Computed values

| Crystal | Space group | Functional | Result | measured |
|---|---|---|---|---|
| RbMnRu2O8 | P-1 | r2SCAN | energy above hull (E$_{hull}$) 147 meV atom⁻¹; E$_{coh}$ 4.54 eV per atom; crystal density 4.12 g/cm3 | - |
| α-SrTa$_{2}$O$_{6}$(001) on tetragonal ZnGeAs$_{2}$(110) | - | r2SCAN+rVV10 | separation work 0.646 J/m²; shortest film–substrate distance 1.91 Å; interface dipole potential -1.12 eV | - |
| monoclinic Ga$_{2}$S$_{3}$ | Cc, #9 | BLYP | E$_{f}$ -0.68 eV per atom | formation enthalpy -516.3 kJ/mol (298 K) |
| double perovskite WCdBa$_2$O$_6$ | - | r2SCAN | atomic volume 14.7 A^3/atom | - |